Formula & Space group & Case & Functional & Remark & Result \\
\hline
BaSr$_2$Sb$_2$ & P$\bar{3}$m1 & hole-type charge carriers & HSE06+SOC & - & maximum S²σ/τ at 300 K for abs(S) ≥ 100 μV/K 5.2 ×10¹⁰ W/(m K² s) \\
Zn$_3$Ta$_2$O$_8$ & C2/c & hole-type charge carriers & r2SCAN+SOC & The holes are so heavy that they may hop rather than move in bands, which the calculation assumes & peak τ-scaled power factor σS²/τ at 300 K 14 ×10¹⁰ W/(m K² s) \\
BaMg$_5$Sb$_4$ & P$\bar{3}$m1 & hole-type charge carriers & r2SCAN+SOC & The undoped crystal's own electrons and holes change the coefficient by 10 μV/K or more up to 10¹⁸ per cm³ at 600 K and up to 10¹⁹ at 900 K, and the second set's often at heavier doping and lower temperature too. Those values, of which some even have their sign reversed, hang on the gap, and on giving electrons and holes the same relaxation time. r2SCAN usually makes a gap too narrow. HSE06 gives these bands a gap of 0.65 eV & peak τ-scaled power factor σS²/τ at 300 K 3.1 ×10¹⁰ W/(m K² s); peak τ-scaled power factor σS²/τ at 600 K 9.1 ×10¹⁰ W/(m K² s) \\
Lu2CCl2 & R-3m & electrons & r2SCAN+SOC & The undoped crystal's own electrons and holes change the coefficient by 10 μV/K or more up to 10¹⁸ per cm³ at 900 K, and the second set's often at heavier doping and lower temperature too. Those values hang on the gap, and on giving electrons and holes the same relaxation time. r2SCAN usually makes a gap too narrow. HSE06 gives these bands a gap of 1.68 eV & peak τ-scaled power factor σS²/τ at 300 K 25 ×10¹⁰ W/(m K² s); peak τ-scaled power factor σS²/τ at 600 K 48 ×10¹⁰ W/(m K² s); peak τ-scaled power factor σS²/τ at 900 K 70 ×10¹⁰ W/(m K² s) \\
HfRuIrAl & F$\bar{4}$3m & electron carriers & r2SCAN+SOC & The undoped crystal's own electrons and holes change the coefficient by 10 μV/K or more up to 10¹⁹ per cm³ at 300 K, up to 10²⁰ at 600 K and up to 10²⁰ at 900 K, and the second set's often at heavier doping and lower temperature too. Those values hang on the gap, and on giving electrons and holes the same relaxation time. HSE06 gives these bands a gap of 0.49 eV & peak τ-scaled power factor σS²/τ at 300 K 40 ×10¹⁰ W/(m K² s); peak τ-scaled power factor σS²/τ at 600 K 79 ×10¹⁰ W/(m K² s); peak τ-scaled power factor σS²/τ at 900 K 120 ×10¹⁰ W/(m K² s) \\
Ga3AsTeSe2 & Cm & holes & HSE06+SOC & - & peak τ-scaled power factor σS²/τ at 300 K 5.5 ×10¹⁰ W/(m K² s); peak τ-scaled power factor σS²/τ at 600 K 14 ×10¹⁰ W/(m K² s); peak τ-scaled power factor σS²/τ at 900 K 23 ×10¹⁰ W/(m K² s) \\
SnP$_2$Se$_3$S$_3$ & R3 & electron carriers & r2SCAN+SOC & The undoped crystal's own electrons and holes change the coefficient by 10 μV/K or more up to 10¹⁸ per cm³ at 900 K, and the second set's often at heavier doping and lower temperature too. Those values hang on the gap, and on giving electrons and holes the same relaxation time. r2SCAN usually makes a gap too narrow. HSE06 gives these bands a gap of 1.51 eV & maximum S²σ/τ at 300 K for abs(S) ≥ 100 μV/K 12 ×10¹⁰ W/(m K² s) \\
NaTi2(PO4)3 & R-3c & electrons & r2SCAN+SOC & The electrons are so heavy that they may hop rather than move in bands, which the calculation assumes & peak τ-scaled power factor σS²/τ at 300 K 3.8 ×10¹⁰ W/(m K² s); peak τ-scaled power factor σS²/τ at 600 K 6.0 ×10¹⁰ W/(m K² s); peak τ-scaled power factor σS²/τ at 900 K 6.7 ×10¹⁰ W/(m K² s) \\
AgIn$_2$AsTe$_2$ & I$\bar{4}$m2 & hole-type charge carriers & HSE06+SOC & - & peak τ-scaled power factor σS²/τ at 300 K 6.1 ×10¹⁰ W/(m K² s); peak τ-scaled power factor σS²/τ at 600 K 22 ×10¹⁰ W/(m K² s); peak τ-scaled power factor σS²/τ at 900 K 40 ×10¹⁰ W/(m K² s) \\
BaSrMgBi2 & Cmc21 & holes & r2SCAN+SOC & The undoped crystal's own electrons and holes change the coefficient by 10 μV/K or more up to 10¹⁹ per cm³ at 600 K and up to 10¹⁹ at 900 K, and the second set's often at heavier doping and lower temperature too. Those values, of which some even have their sign reversed, hang on the gap, and on giving electrons and holes the same relaxation time. r2SCAN usually makes a gap too narrow. HSE06 gives these bands a gap of 0.32 eV & maximum S²σ/τ at 300 K for abs(S) ≥ 100 μV/K 2.3 ×10¹⁰ W/(m K² s) \\
Sr2Ca3P4 & P21/c & holes & HSE06+SOC & - & peak τ-scaled power factor σS²/τ at 300 K 16 ×10¹⁰ W/(m K² s); peak τ-scaled power factor σS²/τ at 600 K 33 ×10¹⁰ W/(m K² s); peak τ-scaled power factor σS²/τ at 900 K 39 ×10¹⁰ W/(m K² s) \\
tin telluride & R3m & electron carriers & HSE06+SOC & - & peak τ-scaled power factor σS²/τ at 300 K 29 ×10¹⁰ W/(m K² s); peak τ-scaled power factor σS²/τ at 600 K 110 ×10¹⁰ W/(m K² s); peak τ-scaled power factor σS²/τ at 900 K 230 ×10¹⁰ W/(m K² s) \\